crystal	symmetry	theory	remark	magnetic moment per formula unit [μB]
Y3CNF2	R3m	HSE	-	0.00
strontium subnitride	R-3m	GGA-PBEsol	-	0.00
Rb3CuF5	Immm	r²SCAN	the magnetic order is undecided	1.00
Co2Cu	I4/mcm	GGA-PBE	another spin order may be lower	3.33